DFT results

intermetallic Fe2AuAl (I4/mmm) by r2SCAN => volume-normalized absorption cross section of a small nanosphere in water (400–700 nm) 20 μm²/μm³, volume-normalized absorption cross section of a small nanosphere in water (700–1350 nm) 5.5 μm²/μm³
intermetallic Mg6Pd5In (Immm) by r2SCAN => volume-normalized absorption cross section of a small nanosphere in water (400–700 nm) 28 μm²/μm³, volume-normalized absorption cross section of a small nanosphere in water (700–1350 nm) 1.8 μm²/μm³